Calculated properties

compound & space group & method & result \\
\hline
K5Mo3O11(OH) & P-1 & r2SCAN meta-GGA & electron self-trapping energy 1.12 eV; depth of the self-trapped electron's level 2.30 eV; depth of the level of an electron self-trapped on Mo 2.30 eV \\
Cu2MnSnSeS3 & Cm, #8 & HSE06 hybrid DFT & calculated least direct gap 1.22 eV; calculated band gap with spin-orbit coupling 1.22 eV \\